First-principles data

VCrB2 [Amm2] by PBEsol → volume of the conventional unit cell 67.88 Å³, number of atoms in the cell 8
AgBiO2 [R-3m] by LDA → volume of the conventional unit cell (hexagonal axes) 211.9 Å³, number of formula units Z 3, volume per atom 17.66 Å³
NaAgTe2O7 [Imma] by r2SCAN → volume of the conventional unit cell (44 atoms) 552.3 Å³
Cd2Si2PSbAs2 [C2] by PET-MAD-S 1.6 (machine-learned potential) → volume of the conventional unit cell 394.6 Å³, number of formula units Z 2
TiNb2Co4Ag [C2/m] by PET-OMat-S (machine-learned potential) → volume of the conventional unit cell (Z = 2) 222.5 Å³
Al3B2NAs4 [R3m] by SOGGA → volume of the conventional unit cell (hexagonal axes, Z = 3) 483.4 Å³
MgCdHgCuO4 [Cm] by PBEsol → volume of the conventional unit cell (Z = 2) 212.6 Å³, volume per atom 13.29 Å³
ScAgTe2 [P-3m1] by HSE06+D3 → volume of the conventional unit cell (Z = 1) 103.9 Å³
DyZrFeSn4 [Cmcm] by PBE → volume of the conventional unit cell (28 atoms) 640.9 Å³
Ga5Sb2P2As [Pm] by PBEsol → volume of the conventional unit cell 475.1 Å³, number of formula units Z 2
SbOCl2 [P-1] by r2SCAN+D4 → volume of the conventional unit cell 194.5 Å³, number of formula units Z 2
RbTlI3Br [I4mm] by r2SCAN → volume of the conventional unit cell (Z = 2) 547.4 Å³